Formula & Space group & Case & Theory & Remark & Result \\
\hline
Fr$_{2}$AsOCl$_{4}$F & I4mm, #107 & uniaxial [001] strain of -2.4% & r2SCAN & without LO-TO splitting & highest phonon wavenumber at q = 0 (without LO–TO splitting) 858 1/cm \\
Ba$_{2}$SrSeO$_{6}$ & Fm$\bar{3}$m, #225 & - & derived from HSE06, and from the study of self-trapping (r2SCAN, with the carrier's self-interaction removed), with any spin-orbit correction & - & calculated band gap (including any spin-orbit correction) minus the self-trapped electron level depth 2.21 eV \\